Computed values

According to r²SCAN+rVV10, a-InSnWOx (In:Sn:W = 58:26:16) (remark: a learned potential made the glass) has a harmonic specific heat at 100 K of 0.158 J/g·K, a harmonic specific heat at 150 K of 0.228 J/g·K, a harmonic specific heat at 200 K of 0.281 J/g·K, a harmonic specific heat at 250 K of 0.321 J/g·K, a harmonic specific heat at 300 K of 0.350 J/g·K and a harmonic specific heat at 400 K of 0.388 J/g·K.

At the r²SCAN+rVV10 level, amorphous Bi61Ta39 oxide (remark: a learned potential made the glass) shows a harmonic specific heat at 100 K of 0.129 J/g·K, a harmonic specific heat at 150 K of 0.175 J/g·K, a harmonic specific heat at 200 K of 0.209 J/g·K, a harmonic specific heat at 250 K of 0.234 J/g·K, a harmonic specific heat at 300 K of 0.252 J/g·K and a harmonic specific heat at 400 K of 0.274 J/g·K.